First-principles data

| crystal | symmetry | functional | remark | result |
|---|---|---|---|---|
| VFeNiRh | Pmmm | DFT (r2SCAN) | - | unit cell volume 49.36 Å³; number of atoms in the cell 4; volume per atom 12.34 Å³ |
| cubic AgCo₄Nb | F4̄3m | HSEsol | doubtful | unit cell volume 309.4 Å³; number of formula units Z 4 |
| In2AsSb | P3m1 | DFT (r2SCAN) | - | unit cell volume (4 atoms) 127.3 Å³ |
| rhombohedral AuGaZn₂ | R3m | hybrid DFT (HSE06) | - | unit cell volume (hexagonal axes) 213.5 Å³; number of atoms in the cell 12 |